First-principles data

NbWMoSi6 [Fmm2] by r2SCAN => ρ(300 K) 20 uOhm cm
PbCd2MnO6 [P2_1/c] by r²SCAN+U => lead 6s occupation number per atom 0.9, occupied Pb 6s band centre relative to the VBM -7.33 eV, lead 6p occupation number per atom 0.9, occupied Pb 6p band centre relative to the VBM -3.86 eV, cadmium 4d occupation number per atom 9.9, occupied Cd 4d band centre relative to the VBM -6.33 eV
KCa2BiO5 [Immm] by AM05 => electron effective mass 0.57 m0
VWFe [P4/nmm] by r2SCAN => net magnetization 0.46 T, spin polarisation at the Fermi level 0.0 %
zinc oxide (10-10) with a titanium monosilicide (210) overlayer by r²SCAN+rVV10 => shortest interatomic distance across the interface 1.77 Å, interfacial dipole energy -0.0500 eV
C24H34O6 [C2] by r²SCAN+rVV10 shifted to the HSE06 gap => absorption threshold for vertical transitions at α = 1 μm⁻¹ 4.87 eV, calculated E_onset − E_g 0.05 eV, absorption threshold for vertical transitions at α = 10 μm⁻¹ 4.89 eV, direct optical absorption coefficient α at λ = 589 nm 0.00 per μm, theoretical maximum power conversion efficiency of a 0.5 μm thick solar cell from direct absorption 0.0 %
BiGaIr2S6 [P2_1/m], point defect H_i by HSE06 => charge-state transition level (+/-) referenced to the VBM 1.09 eV, charge-state transition level (+/-) under the CBM 0.56 eV
Nb5PdSe8 [P1], near pair by HSE06 (remark: doubtful: it includes the strain energy of another functional's geometry) => pair interaction energy E_int (negative values indicate attraction) 0.252 eV
MgIn2O4 [P4122], at 300 K by r2SCAN => frequency below which phonons contribute 50% of κ_L in 100 nm grains 72 cm⁻¹, frequency below which phonons contribute 90% of κ_L in 100 nm grains 160 cm⁻¹
MnPd2O6 [P-31m] by HSE12 => max. atomic spin moment m_s 2.878 Bohr magnetons
ordered MgS0.8Te0.2 [I-4] by PBEsol => mean electronic dielectric constant ε_∞ 4.554, long-wavelength index of refraction (isotropic average) 2.134, n_e − n_o -0.006
CsCoCl3·2H2O [Pcca], (001) surface, ending in 2 H over 2 Cl by r²SCAN+U => directionally averaged tensile surface stress 0.2 N/m
Ba4In2Te2S5 [P4/mbm] by r²SCAN+rVV10 => average volume per atom 30 Å3/atom
Ru2NbGa [P4/mmm] by r2SCAN => R(450 nm) 55 %, R(550 nm) 58 %, R(633 nm) 56 %, R(650 nm) 55 %
Mn4CoPd2Ni [I4/mmm] by r2SCAN => calculated band gap E_g 0.0 eV
Si, P_Si–Bi_Si pair by HSE06 (remark: shallow levels aren't counted) => highest stable q 2 e, most negative stable charge state 0 e
HfMoCr4 [F-43m] by r2SCAN => ε_2 at 3 eV excluding the intraband (Drude) term 25, ε_2 at 5 eV excluding the intraband (Drude) term 9.3
Ru3Pt2Ni [C2/m] by MACE-MPA-0 (machine-learned potential) => average volume per atom 14 Å3/atom
Ca2CdP2 [Cmc2_1], at T = 300 K by r2SCAN => lattice thermal conductivity κ_L in the a direction 3.6 W/(m·K), κ_L along b 2.0 W/(m·K), phonon thermal conductivity parallel to c 2.4 W/(m·K)
Co4RuWSi4 [Cmmm] by HSE06 (remark: doubtful: the cell and its end members may not have kept one structure) => enthalpy of mixing ΔH_mix from the I4/mmm end members Co2WSi2 and Co2RuSi2 21.98 meV/atom
YScAl [Cmcm] by r2SCAN => magnetic moment 0.0 μB/atom
InGaP2(001) with a trivanadium silicide overlayer by r2SCAN => areal energy density of the interface 0.0640 J m⁻²
TaGeSi [I4mm] by HISS => average volume per atom 15 Å3/atom
TaAs [P63/mmc], (10-10) surface, 11.6 Å film by r²SCAN+D3(BJ)-ATM => surface energy per unit area 1.8 J m⁻²